{"compound": "ScO", "space_group": "Fm-3m", "system": "at: X", "method": "r²SCAN, harmonic", "r2SCAN ratio of the top to the bottom of the first phonon gap (1 if gapless)": 1.42, "phonon zero-point energy computed with the r2SCAN functional [meV atom⁻¹]": 57.5, "phonon entropy at 298 K calculated with r2SCAN [J/(mol K)]": 39.6, "minimum X-point phonon frequency calculated with r²SCAN (negative values denote imaginary modes) [cm^-1]": 123}
{"compound": "germanium(II) iodide (GeI2)", "space_group": "R-3m, no. 166", "method": "r²SCAN+rVV10, harmonic", "r2SCAN ratio of the top to the bottom of the first phonon gap (1 if gapless)": 1, "phonon zero-point energy computed with the r2SCAN functional [meV atom⁻¹]": 15.0, "phonon entropy at 298 K calculated with r2SCAN [J/(mol K)]": 153.6, "measured": "GeI2 (P-3m1): standard entropy = 32 cal/(mol K) (298.15 K)"}
{"compound": "Cs2H3Rb", "space_group": "P-3m1, no. 164", "system": "element: H", "method": "r²SCAN, harmonic", "r2SCAN ratio of the top to the bottom of the first phonon gap (1 if gapless)": 3.27, "phonon zero-point energy computed with the r2SCAN functional [meV atom⁻¹]": 51.9, "phonon entropy at 298 K calculated with r2SCAN [J/(mol K)]": 205.2, "average H-projected phonon frequency (r2SCAN) [cm^-1]": 500, "r²SCAN average force constant of hydrogen [N/m]": 15, "1D u_rms(H) at 0 K (r2SCAN) [Å]": 0.1883}
{"compound": "spinel zinc aluminum selenide (ZnAl2Se4)", "method": "r²SCAN, harmonic", "r2SCAN ratio of the top to the bottom of the first phonon gap (1 if gapless)": 1.06, "phonon zero-point energy computed with the r2SCAN functional [meV atom⁻¹]": 34.7, "phonon entropy at 298 K calculated with r2SCAN [J/(mol K)]": 218.4}
{"compound": "GaAsSe", "space_group": "Pm", "method": "r²SCAN, harmonic", "r2SCAN ratio of the top to the bottom of the first phonon gap (1 if gapless)": 1.13, "phonon zero-point energy computed with the r2SCAN functional [meV atom⁻¹]": 29.8, "phonon entropy at 298 K calculated with r2SCAN [J/(mol K)]": 108.0}
{"compound": "Cr3Cu6Mo4O24Rh", "space_group": "R-3, no. 148", "method": "harmonic phonons (r²SCAN, with PBEsol+U's Born charges)", "r2SCAN ratio of the top to the bottom of the first phonon gap (1 if gapless)": 1.04, "phonon zero-point energy computed with the r2SCAN functional [meV atom⁻¹]": 70.6, "phonon entropy at 298 K calculated with r2SCAN [J/(mol K)]": 631, "constant-volume heat capacity at 298 K (r2SCAN, harmonic approximation) [J/(mol K)]": 707}
{"compound": "zirconium diantimonide (ZrSb2)", "space_group": "I4/mcm, no. 140", "method": "r²SCAN, harmonic", "r2SCAN ratio of the top to the bottom of the first phonon gap (1 if gapless)": 1, "phonon zero-point energy computed with the r2SCAN functional [meV atom⁻¹]": 25.1, "phonon entropy at 298 K calculated with r2SCAN [J/(mol K)]": 114.6}
{"compound": "HgS2Zn", "space_group": "R3m, no. 160", "method": "r²SCAN, harmonic", "r2SCAN ratio of the top to the bottom of the first phonon gap (1 if gapless)": 1.18, "phonon zero-point energy computed with the r2SCAN functional [meV atom⁻¹]": 32.7, "phonon entropy at 298 K calculated with r2SCAN [J/(mol K)]": 148.8}
{"compound": "cubic zirconium(III) nitride (ZrN)", "method": "r²SCAN, harmonic", "r2SCAN ratio of the top to the bottom of the first phonon gap (1 if gapless)": 1.9, "phonon zero-point energy computed with the r2SCAN functional [meV atom⁻¹]": 60.9, "phonon entropy at 298 K calculated with r2SCAN [J/(mol K)]": 39.2, "measured": "standard entropy = 38.874 J/(mol K) (298 K)"}
{"compound": "Ag8IIn8S7SbTe7", "space_group": "P1, no. 1", "method": "r²SCAN, harmonic", "r2SCAN ratio of the top to the bottom of the first phonon gap (1 if gapless)": 1.07, "phonon zero-point energy computed with the r2SCAN functional [meV atom⁻¹]": 23.2, "phonon entropy at 298 K calculated with r2SCAN [J/(mol K)]": 1437}
{"compound": "AlRhO3", "space_group": "P63/mmc", "method": "r²SCAN, harmonic", "r2SCAN ratio of the top to the bottom of the first phonon gap (1 if gapless)": 1, "phonon zero-point energy computed with the r2SCAN functional [meV atom⁻¹]": 87.2, "phonon entropy at 298 K calculated with r2SCAN [J/(mol K)]": 61.0}
{"compound": "MoSi", "space_group": "P213, no. 198", "method": "r²SCAN, harmonic", "r2SCAN ratio of the top to the bottom of the first phonon gap (1 if gapless)": 1.11, "phonon zero-point energy computed with the r2SCAN functional [meV atom⁻¹]": 45.3, "phonon entropy at 298 K calculated with r2SCAN [J/(mol K)]": 50.0}